1. rhombohedral CaAl2As2 in R-3m, rhombohedral: r2SCAN meta-GGA in-plane (ab) hole effective mass 0.54 m₀, hole effective mass along the c axis 0.10 m₀
2. hexagonal Mn2Ge in P-62m, hexagonal: DFT (PBEsol) spin-resolved e-ph coupling parameter λ (minority spin) 0.29, transport EPC parameter in the minority spin channel 0.29
3. YPd4CuSn2 in R-3m: r2SCAN meta-GGA C11 200 GPa, C12 109 GPa, C13 98.5 GPa, C33 103 GPa, C44 18.2 GPa, C14 -16.0 GPa
4. Sc2ZrAl6 in P6/mmm: r2SCAN meta-GGA B_0 98 GPa
5. hexagonal LaRu3B2 in P6/mmm, hexagonal: r2SCAN meta-GGA a-axis CTE at 300 K 9.8 ppm/K, thermal expansion coefficient along the b axis at 300 K 9.8 ppm/K, lattice thermal expansion coefficient (1/c)(dc/dT) at 300 K 7.7 ppm/K
6. tetragonal TbSF in P4/nmm, tetragonal: r2SCAN meta-GGA highest lattice vibrational frequency 430 cm^-1, highest LO phonon frequency at Γ 425 cm^-1, average phonon frequency ⟨ω⟩ 220 cm^-1, Debye temperature Θ_D based on the mean phonon frequency ⟨ω⟩ 422 K, maximum phonon gap width Δω_max 12 cm^-1, ZPE 40.9 meV atom⁻¹
7. orthorhombic Nb2VB4 in Immm, orthorhombic: r2SCAN meta-GGA mean Nb Bader volume 12.7 Å³, mean V Bader volume 8.7 Å³, mean B Bader volume 8.8 Å³
8. orthorhombic Rb5SnP3 in Pnma, orthorhombic: r2SCAN meta-GGA B_0 15 GPa
9. orthorhombic ZnNi2TeO6 in Pnnm, orthorhombic: HSE06 hybrid DFT largest absolute integrated magnetization in any Ni atomic sphere 1.71 Bohr magnetons
10. ZnSc2In in Cmcm: r2SCAN meta-GGA (remark: doubtful: the cells may differ in a second way, such as a distortion that only some of them made, so their differences needn't come from the stated change) electron-phonon coupling strength λ 0.213, electronic mean free path ℓ at 300 K 6.338 nm
11. Cs2Al2O3F2 in C2/m: r²SCAN shifted to the HSE06 gap direct absorption onset at α = 1 μm⁻¹ 6.93 eV, calculated offset of the absorption onset above the band gap 0.94 eV, direct absorption onset at α = 10 μm⁻¹ 7.71 eV, α_dir(589 nm) 0.00 per μm, ideal solar conversion efficiency of a 0.5 micron thick PV cell without phonon-assisted absorption 0.0 %
12. monoclinic NiICl in C2/m, monoclinic: r²SCAN+U+rVV10 E above hull 28 meV atom⁻¹, ρ 4.88 g/cc, SOC-corrected formation energy -0.625 eV atom⁻¹
13. NiAu2Zn, (110) slab, about 8 Å thick, with palladium in place of the outermost gold: WC (remark: doubtful) density of states N(E) averaged over approximately E_F ± 0.2 eV 0.607 states/eV per atom
14. monoclinic CoIrSb6 in C2/m, monoclinic, temperature: 300, grain: 50: Boltzmann equation in PET-MAD, on a structure that the potential relaxed and DFT didn't fractional contribution of the wave-like channel to κ_ph at T = 300 K from the BTE using a machine-learning potential (MLP) 0.53 %, four-phonon scattering rate normalized to the total rate for heat-carrying phonons at 300 K (BTE with MLP force constants) 2.7 %, thermal-conductivity-weighted median phonon mean free path at 300 K from the BTE with a machine-learning interatomic potential 262.9 nm, lattice thermal conductivity along the a axis at 300 K from the Boltzmann transport equation with a machine learning interatomic potential 13.01 W m⁻¹ K⁻¹, b-axis lattice thermal conductivity at 300 K (machine-learned interatomic potential, phonon BTE) 12.66 W m⁻¹ K⁻¹, c-axis lattice thermal conductivity at 300 K from the Boltzmann transport equation with a machine-learned potential 13.40 W m⁻¹ K⁻¹
15. YZr5Zn6 in Immm, (001) surface, 21.2 Å film: r²SCAN+SOC density of states N(E) averaged over approximately E_F ± 0.2 eV 0.666 states/eV per atom
16. monoclinic CdBiSb in C2, monoclinic: r²SCAN+rVV10 hyperbolic bandwidth 0.00 eV, average interband ε₂ between 800 and 2500 nm 45
17. HfZr2Ni2Pd2P4 in Pm: r2SCAN meta-GGA n(Hf 5d) per atom summed over filled states 3.1, occupied Hf 5d band center relative to the Fermi level -3.61 eV, n(Zr 4d) per atom summed over filled states 3.1, occupied Zr 4d band center relative to the Fermi level -3.26 eV, n(Ni 3d) per atom summed over filled states 8.9, occupied Ni 3d band center relative to the Fermi level -2.65 eV
18. rhombohedral CaCr4O8 in R-3m, rhombohedral: r²SCAN+U Re ε_r at 633 nm wavelength 3.4, ε″(633 nm) 1.1
19. trigonal Na2OsCdH6 in P-3m1, trigonal: r²SCAN shifted to the HSE06 gap direct absorption onset at α = 1 μm⁻¹ 3.82 eV, calculated offset of the absorption onset above the band gap 0.65 eV, direct absorption onset at α = 10 μm⁻¹ 4.41 eV, α_dir(589 nm) 0.00 per μm, ideal solar conversion efficiency of a 0.5 micron thick PV cell without phonon-assisted absorption 0.3 %
20. Zn2Ni12CuAg in Cmmm: optPBE-vdW density of states N(E) averaged over approximately E_F ± 0.4 eV 1.328 states/eV per atom, spin polarization around the Fermi energy -39.52 %, maximum local spin moment 0.445 Bohr magnetons
21. eta-Ti3NiAl2N, (311) surface, spin polarisation off: r2SCAN meta-GGA E_surf 2.44 J m⁻²
22. Be6S5O in P31m: r2SCAN meta-GGA (remark: without LO-TO splitting) highest-frequency Γ mode without LO–TO splitting 672 cm^-1
23. Cu2Cd0.667Zn0.333GeSe4 in I-42m, tetragonal, configurationally random alloy: HSE06 hybrid DFT E_c(k) − E_VBM at zone-boundary k = (0.5, 0.5, 0) 1.22 eV
24. monoclinic BaB2Se4 in Cc, monoclinic, Br substitutional on Se, at (0.1, 0.22, 0.53), Wyckoff 4a: r²SCAN+rVV10 with HSE06 band edges ZPL energy for hole capture by the 0 charge state 2.17 eV, relaxation energy E_rel (hole capture, initial charge 0) 0.92 eV, average phonon energy ⟨ħω⟩ for hole trapping at a defect of charge 0 41 meV, classical energy barrier for hole capture by multiphonon emission at charge 0 0.42 eV, peak emission energy E_em for hole capture at charge 0 (if radiative) 1.25 eV, photoluminescence linewidth at 300 K for recombination of a valence-band hole with the defect in charge state 0 0.56 eV